First-principles data

BaFe2(P2O7)F2 (Pmmn, orthorhombic); r2SCAN+U and HSE06; ε_inf: 2.66; lattice contribution to the static dielectric constant: 5.86; real part of the refractive index: 1.63; linear birefringence: 0.023; reflectance R (hν < Eg): 0.058; αe: 16.0 Å³ per formula unit
LaTa3O9 (Pnma, orthorhombic); HSE06; ε_inf: 4.77; real part of the refractive index: 2.18; linear birefringence: 0.110; reflectance R (hν < Eg): 0.138; αe: 21.1 Å³ per formula unit
Y2Se2S (Cmcm, orthorhombic); r2SCAN; ε_inf: 7.33; lattice contribution to the static dielectric constant: 10.8; real part of the refractive index: 2.71; linear birefringence: 0.078; reflectance R (hν < Eg): 0.212; αe: 20.0 Å³ per formula unit
CuAu-type CuInS2; HSE06; ε_inf: 6.77; real part of the refractive index: 2.60; linear birefringence: 0.068; reflectance R (hν < Eg): 0.198; αe: 13.3 Å³ per formula unit [experiment: CuInS2 (I-42d): size of the birefringence = 0.0082 (ne < no); CuInS2 (chalcopyrite, I-42d): electronic permittivity = 6.3 (from refractive index squared), refractive index = 2.6]
AgGaO2 (R3m, rhombohedral); HSE06; ε_inf: 4.99; real part of the refractive index: 2.23; linear birefringence: 0.073; reflectance R (hν < Eg): 0.146; αe: 6.33 Å³ per formula unit
Ba3SrIrO6 (R-3c, rhombohedral); HSE06; ε_inf: 4.33; real part of the refractive index: 2.08; linear birefringence: 0.033; reflectance R (hν < Eg): 0.123; αe: 23.2 Å³ per formula unit
cubic RbClO4 (F-43m, cubic); r2SCAN (remark: has imaginary modes); ε_inf: 2.07; real part of the refractive index: 1.44; linear birefringence: 0.000; reflectance R (hν < Eg): 0.032; αe: 6.90 Å³ per formula unit; highest polar longitudinal optical phonon frequency: 1161 cm⁻¹ [experiment: RbClO4 (Pnma): refractive index = 1.4701 (at 589 nm)]
InCrWO6 (P-31c); r2SCAN+U and HSE06; ε_inf: 4.80; lattice contribution to the static dielectric constant: 16.3; real part of the refractive index: 2.19; linear birefringence: 0.228; reflectance R (hν < Eg): 0.139; αe: 13.6 Å³ per formula unit